Computed values

Compound & Space group & Case & Theory & Defect formation enthalpy ΔHf [eV] \\
\hline
tetragonal Ir2Zn2B & P4/mbm & neutral Ir vacancy, 40-atom host supercell, chemical potentials taken from the elemental phases & r2SCAN meta-GGA & 1.62 \\
tetragonal YZnSn2 & P4/nmm & neutral Sn vacancy, 2c site (0.25, 0.25, 0.82), under Sn-rich conditions & r2SCAN meta-GGA & 1.04 \\
ScZrRu2 & Fm-3m & neutral Ru vacancy, 32-atom cell, from the pure elements & DFT (PBEsol) & 1.88 \\
RbNaSe & P4/nmm & neutral Na-on-Rb antisite, 24-atom cell, from the pure elements & MACE-MPA-0 (machine-learned potential) & 0.56 \\
monoclinic Rb4IrO4 & C2/m & neutral Rb vacancy (4-fold site), 36-atom host supercell, chemical potentials taken from the elemental phases & r2SCAN meta-GGA & 1.80 \\
tetragonal Sr2Mg3GaSn4 & P-4m2 & neutral B at an interstitial site, 30-atom host supercell, chemical potentials taken from the elemental phases & r2SCAN meta-GGA & 2.26 \\
RhGa3 & P42/mnm & neutral Rh vacancy, Rh-rich & r2SCAN meta-GGA & 1.89 \\
Ca3AsP2 & P-62m & neutral Ca vacancy (site 1 of 2), 36-atom cell, from the pure elements & r2SCAN+rVV10 & 4.46 \\